Computed values

Ba2CaTaO6 (C2/m, monoclinic) by r2SCAN => unit cell volume (Z = 2) 308.7 Å³
La2Al2Se (R-3m, rhombohedral) by r²SCAN+rVV10 => unit cell volume (hexagonal axes) 400.5 Å³, number of formula units Z 3
Cu2NiSn (Fm-3m) by PBEsol => unit cell volume 214.0 Å³, number of atoms in the cell 16
BiTe (P63/mmc, hexagonal) by PET-OMAD-S (machine-learned potential) => unit cell volume (8 atoms) 252.7 Å³